Calculated properties

crystal & space group & case & method & remark & result \\
\hline
Na$_2$UMo$_2$O$_{10}$ (sodium uranium molybdenum oxide) & P2$_1$2$_1$2$_1$, No. 19 & - & hybrid DFT (HSE06) & - & theoretical direct band gap 4.27 eV; bandgap calculated with spin–orbit coupling (SOC) 4.04 eV; theoretical minimum direct band gap with spin-orbit coupling 4.08 eV \\
MnAlB3O7 & Cmme & double counting: following, bands: pbesol, kelvin: 600 & PBEsol+DMFT at 600 K with no U on the anions, paramagnetic & - & energy gap from paramagnetic DMFT 4.6 eV; maximum persistent local magnetic moment along one axis in the paramagnetic state (DMFT) 4.89 Bohr magnetons; highest DMFT-calculated instantaneous local moment along the quantization axis 4.90 Bohr magnetons \\
HfZr$_2$C$_3$ (hafnium zirconium carbide) & C2/m, No. 12 & - & DFT (r2SCAN) & - & DOS at the Fermi level 0.13 per eV per atom \\
La$_2$Cu$_4$Zn$_3$Al intermetallic & P-4m2, No. 115 & - & DFT (r2SCAN) & - & bare conduction-electron plasma energy E$_p$ 3.84 eV; minimum unscreened plasma energy over polarizations 3.09 eV; lowest plasmon energy 12.33 eV; localized surface plasmon resonance quality factor −ε$_1$/ε$_2$ at 633 nm 0.92; opaque-surface solar absorptance α$_{sol}$ 31 %; visible light transmittance of a 10 nm film 32 % \\
NaAgSc2Se4 & R-3m & (01-18) surface & DFT (r2SCAN) & - & surface energy 0.4 J m⁻² \\
CdSe(11-20) [P6$_3$mc] on BaGeF$_6$(10-10) [R-3m] & - & - & r2SCAN+rVV10 & - & interface separation energy 0.327 J m⁻²; minimum interfacial distance 2.53 Å; interface dipole Δ 0.232 eV \\
barium trisulfide & Aea2, No. 41 & - & PET-OMat-S+D3(BJ) (machine-learned potential) & without LO-TO splitting & highest-frequency Γ mode without LO–TO splitting 465 1/cm \\
dithallium oxide & P-3m1, No. 164 & - & r2SCAN+rVV10 & - & lowest optical phonon frequency at Γ (imaginary shown as negative) 44.62 1/cm \\
LiHg2GaCl4 & Fddd & - & r2SCAN+rVV10 & - & abs(C$_Q$) for Ga 12.7 MHz; position of the highest-frequency peak in the gallium NQR spectrum 6.86 MHz; V$_{zz}$ at the Cl nucleus 16.1 ×10²¹ V/m²; EFG asymmetry parameter η at the Cl site 0.23; abs(C$_Q$) for Cl 31.9 MHz; position of the highest-frequency peak in the chlorine NQR spectrum 16.1 MHz \\
Mg4ZrAu5 & P4/mmm & - & DFT (r2SCAN) & - & NN Mg–Au separation 2.83 Å; NN Zr–Au separation 2.96 Å \\
Mn4ZnGeN2 & P-6m2 & - & DFT (r2SCAN) & - & plasma frequency 2.18 eV; root-mean-square Fermi velocity 2.27 ×10⁵ m/s; ρλ 27.6 ×10⁻¹⁶ Ω m²; minimum plasma frequency 1.66 eV; highest plasma frequency ω$_p$ in any direction 2.40 eV; resistivity–mean free path product along the best axis 23.2 ×10⁻¹⁶ Ω m² \\
ordered YGa$_{0.5}$Al$_{0.5}$ & P2$_1$/m, No. 11 & - & DFT (r2SCAN) & - & stiffness coefficient c$_{44}$ 68.3 GPa; stiffness coefficient c$_{55}$ 38.7 GPa; stiffness coefficient c$_{66}$ 47.7 GPa; stiffness coefficient c$_{15}$ -4.3 GPa; stiffness coefficient c$_{25}$ 7.7 GPa; stiffness coefficient c$_{35}$ -8.9 GPa \\
ScHfNi & P4/nmm & - & PET-OMat-S (machine-learned potential) & without LO-TO splitting & highest-frequency Γ mode without LO–TO splitting 247 1/cm \\
InAl$_2$ intermetallic & P-3m1, No. 164 & ε$_{biax}$ = -1% in the (0001) plane & DFT (PBEsol) & - & lowest optical phonon frequency at Γ (imaginary shown as negative) 41.23 1/cm \\
Hf$_2$GeSb & R3m, No. 160 & - & DFT (r2SCAN) & - & E$_{form}$ -0.6 eV/atom \\
Ca$_2$Ra$_2$Sb$_2$O & I4/mmm, No. 139 & - & r2SCAN+rVV10 & - & abs(C$_Q$) for O 0.074 MHz; position of the highest-frequency peak in the oxygen NQR spectrum 0.022 MHz \\
Cd2Sn2S3Se & Cm & - & DFT (PBEsol) & - & average distance from the Cd site to its 6 nearest neighbors 2.779 Å \\
TlPb$_2$IrO$_8$ (thallium lead iridium oxide) & Cmmm, No. 65 & - & hybrid DFT (HSE06) & - & theoretical direct band gap 0.80 eV \\
C6H16F2N2O6SU & P-1, #2 & - & r2SCAN+rVV10 & - & bulk modulus B 29 GPa \\
NiAl$_4$ intermetallic & R-3m, No. 166 & - & DFT (PBEsol) & without LO-TO splitting & highest-frequency Γ mode without LO–TO splitting 340 1/cm \\
AlBe in contact with amorphous HfO$_2$ & - & - & DFT (r2SCAN) & a learned potential made the glass; this method failed a lab check: effective work function on HfO₂ & Φ$_m$,eff 3.528 eV \\
WO$_8$P$_2$ & P2$_1$/c, No. 14 & - & DFT (r2SCAN) & - & NN P–O separation 1.45 Å; NN W–O separation 1.67 Å \\
Fe$_5$Pt$_6$Ge (iron platinum germanide) & Immm, No. 71 & - & DFT (r2SCAN) & - & total DOS at the Fermi energy calculated with SOC 0.55 per eV per atom \\
Sc$_2$HfZnN (scandium hafnium zinc nitride) & P4/mmm, No. 123 & - & DFT (r2SCAN) & - & DOS at the Fermi level 0.37 per eV per atom \\